DFT results

DFT-r2SCAN gives vanadium dioxide fluoride [Pna2_1, #33] a magnetic moment of 0.00 μB per formula unit.
SOGGA predicts that ZrTiCl4F2 [I4/mmm, #139] (remark: another spin order may be lower) has a magnetic moment of 1.90 μB per formula unit.
DFT-r2SCAN gives GaHfO2(BO3) [Cc, #9] a magnetic moment of 0.00 μB per formula unit.
DFT-HSE06 predicts that AlFe3O6 [R3, #146] has a magnetic moment of 5.0 μB per formula unit.
DFT-r2SCAN gives CsAsSe2 [P2_1/c, #14] a magnetic moment of 0.00 μB per formula unit.
r2SCAN+rVV10 gives α-MoO3 [Pnma] a magnetic moment of 0.00 μB per formula unit.
r2SCAN+U predicts that Ti19V4O48 [C2/m, #12] has a magnetic moment of 0.00 μB per formula unit.
PBE0 gives Cr23C6 [Fm-3m] a magnetic moment of 4.00 μB per formula unit.